Computed values

PET-OMat-S (machine-learned potential) predicts that LaYBi2 (space group P4/mmm, no. 123) has a Voigt–Reuss–Hill shear modulus of 23.69 GPa, a Hill-averaged Young's modulus of 61.00 GPa, a c11 of 78.77 GPa, a c12 of 50.29 GPa, a c13 of 14.20 GPa and a c33 of 116.2 GPa.

HSE06 gives nitrogen incorporated on the oxygen sublattice (N_O) in strontium magnesium tungstate (Sr2MgWO6) (space group I4/m, no. 87) (site 4e at 0 0 0.26) (remark: further charges may be stable) an E(3+/2+) - E_VBM of 0.66 eV, an E_CBM - E(3+/2+) of 3.80 eV, an E(2+/−) - E_VBM of 1.61 eV and an E_CBM - E(2+/−) of 2.85 eV.